DFT results

threefold F in HfO2, 4 nm on 1.22 nm of SiO2 with a dipole of +0.2 V by GGA-PBEsol -> equivalent SiO₂ thickness 2.12 nm